First-principles data

| compound | case | theory | remark | result |
|---|---|---|---|---|
| titanium-oxygen glass (33.3 at.% Ti and 66.7 at.% O) | S substituting for Ti (S(Ti)), arithmetic mean over sites | DFT (r2SCAN) | the same calculation in HSE06 failed its lab check; a learned potential made the glass | trap level Et − Ev (+1/+2) 2.82 eV; trap level Et − Ev (0/+1) 1.62 eV; trap level Et − Ev (-1/0) 3.00 eV; trap level Et − Ev (0/+2) 2.22 eV |
| sillimanite (Al2SiO5) | Al-on-Si antisite defect (Al(Si)) | r2SCAN with HSE06 band edges | - | trap level Et − Ev (-1/0) 1.63 eV; trap depth Ec − Et (-1/0) 5.44 eV |